rhombohedral V$_{2}$Mn$_{3}$CoPb$_{2}$ [R3m]
functional: HSE12s
unit cell volume (hexagonal axes, Z = 3): 326.3 Å³
volume per atom: 13.60 Å³

orthorhombic Sn$_{3}$SSe$_{2}$ [Immm]
functional: r2SCAN
unit cell volume (12 atoms): 316.5 Å³

InGeGaTe3 [P3m1]
functional: PBEsol
unit cell volume (Z = 1): 159.0 Å³

tetragonal Rb$_{2}$CaMgSb$_{2}$ [P$\bar{4}$m2]
functional: HSE06
unit cell volume (6 atoms): 225.2 Å³

orthorhombic Au$_{2}$Ag$_{6}$Sb [Immm]
functional: PET-MAD-S 1.6 (machine-learned potential)
unit cell volume (Z = 2): 332.5 Å³
volume per atom: 18.47 Å³

ScInZr2N2 [P63/mmc]
functional: r2SCAN
unit cell volume: 185.2 Å³
number of formula units Z: 2

tetragonal Pd$_{5}$Sn$_{7}$ [I4mm]
functional: r2SCAN
unit cell volume: 505.9 Å³
number of formula units Z: 2

WMoS2Se2 [Pm]
functional: PBE+D3(BJ)
unit cell volume (6 atoms): 111.3 Å³
volume per atom: 18.55 Å³

monoclinic NaScCl$_{4}$ [C2/c]
functional: r2SCAN+rVV10
unit cell volume (24 atoms): 605.8 Å³

monoclinic Pb$_{3}$TiO$_{6}$ [Cc]
functional: r2SCAN+rVV10
unit cell volume: 626.0 Å³
number of formula units Z: 4
volume per atom: 15.65 Å³

orthorhombic Ca$_{5}$Y$_{2}$Se$_{8}$ [Immm]
functional: r2SCAN
unit cell volume: 818.4 Å³
number of formula units Z: 2

rhombohedral GaB$_{4}$N$_{5}$ [R3m]
functional: PET-OMat-S (machine-learned potential)
unit cell volume (hexagonal axes): 209.7 Å³
number of atoms in the cell: 30

tetragonal TaMo [P4/nmm]
functional: r2SCAN
unit cell volume: 66.80 Å³
number of atoms in the cell: 4

ScSbSe3 [P21/m]
functional: r2SCAN+D3(BJ)
unit cell volume: 262.0 Å³
number of atoms in the cell: 10
volume per atom: 26.20 Å³

orthorhombic Pr$_{3}$Zn$_{11}$ [Immm]
functional: r2SCAN
unit cell volume: 523.9 Å³
number of atoms in the cell: 28
volume per atom: 18.71 Å³

orthorhombic GaTaO$_{2}$ [Cmcm]
functional: r2SCAN
unit cell volume: 919.7 Å³
number of atoms in the cell: 64